At the r²SCAN level, MgB4 (Pnma) shows a shear modulus of 120 GPa, a Young's modulus of 289 GPa, a Poisson ratio of 0.21, a density of 2.53 g/cm³, a hydrostatic bulk modulus of 162 GPa and a universal anisotropy index of 1.9. In the lab, it shows a density of 2.495 g/cm³ (pycnometry).

At the HSE level, calcium diffusing interstitially in zinc-blende boron arsenide (doubly positive) shows a migration barrier (in all three dimensions) of 2.40 eV.

At the r²SCAN level, YNi5P2 (Immm) shows a mean Bader basin volume (Y) of 14.0 Å³, a mean Bader basin volume (Ni) of 11.9 Å³ and a mean Bader basin volume (P) of 14.3 Å³.

According to HSE, Fe5As (Cmmm, no. 65) (remark: doubtful: it relaxed to a cell whose proportions differ from the given one's by over 8%) has a magnetic moment of 2.5 μB/atom.

According to r2SCAN with HSE06 band edges, a phosphorus antisite on the silicon site in BaSi7P10 (P1, no. 1) (site 1a at 0.67 0.38 0.17) (remark: further charges may be stable) has a zero phonon line (hole capture at charge -1) of 1.16 eV, a relaxation energy (hole capture at charge -1) of 0.24 eV, a mean phonon energy (hole capture at charge -1) of 32 meV, a lower bound on the Huang Rhys factor (hole capture at charge -1) of 7.4, a classical barrier to nonradiative capture (hole capture at charge -1) of 0.89 eV and an emission peak if radiative (hole capture at charge -1) of 0.92 eV.

According to r2SCAN, from the Fermi surface, Ti2Ni2Cd (P4/mbm, no. 127) has a mean plasma frequency of 3.81 eV.

At the r²SCAN level, LaZrGa3 (Cmcm, no. 63) shows a unscreened plasma energy of free electrons of 2.89 eV, a least unscreened plasma energy over polarisations of 1.62 eV, a lowest plasmon of 13.78 eV, a sunlight absorbed by an opaque piece of 49 %, a daylight through a 10 nm film of 27 % and a width of hyperbolic range of 0.00 eV.

According to r2SCAN+rVV10, Nb(110) on BaO(110) (rock salt structure) has a spacing of 1.99 Å.

At the r2SCAN+rVV10 level, the (001) surface of K2InGaSn4 (Cc) (remark: may be polar) shows a surface energy of 0.6 J/m2.

At the r²SCAN level, a self-trapped electron in MgSO4 (Cmcm) shows a hopping barrier of 1.33 eV.

According to r2SCAN with HSE06 band edges, the hydrogen interstitial in β-silver metavanadate (Cm, no. 8) (in equilibrium with the phases into which the crystal would decompose) has a formation energy with Fermi level in mid gap of 0.47 eV.

According to GGA-PBEsol, cobalt phosphoselenide (P2_1/c, no. 14) (-1.2% biaxial strain in the (100) plane) has a volume of 14 Å³/atom.